First-principles data

r2SCAN gives bismuth disulfide (C2/m, #12) an electron-phonon coupling λ with 0.05 electrons per atom in r2SCAN of 0.93, a logarithmic mean energy of the phonons that couple with 0.05 electrons per atom in r2SCAN of 10.3 meV, a superconducting temperature by anisotropic theory with 0.05 electrons per atom in r2SCAN of 7.7 K and a superconducting temperature with 0.05 electrons per atom in r2SCAN of 7.1 K.